Crystal  Space group  Case  Functional  Result
Br8 N1 Os2  #2  -  r2SCAN+rVV10  net moment 0.00 μB per atom
TlSe-type InGaSe2  I4/mcm  +0.8% uniaxial strain along [110]  PBEsol  energy relative to the unstrained cell 0.184 meV/atom; uniaxial stress, positive in tension 0.299 GPa
Ag1 Au1 Cu1 Pt1  #99  -  r²SCAN  resistivity times mean free path along worst axis 14.3 ×10⁻¹⁶ Ω m²
Al1 C3 Hf2 Ta2  #194  -  r²SCAN  bulk modulus 219 GPa